Calculated properties

Q: What does LDA give for N2OCl (R-3m)?
A: The unit cell volume (hexagonal axes, Z = 6) is 297.3 Å³.

Q: What does r2SCAN+rVV10 give for Li2SnF6 (P-31m)?
A: The cell volume V (9 atoms) is 94.14 Å³.

Q: What does r2SCAN give for Fr3PoF8 (I-42m)?
A: The conventional cell volume is 519.6 Å³ and the number of formula units Z is 2.

Q: What does PBE give for AlLa3 (Cmcm, #63)?
A: The cell volume V (Z = 4) is 509.4 Å³.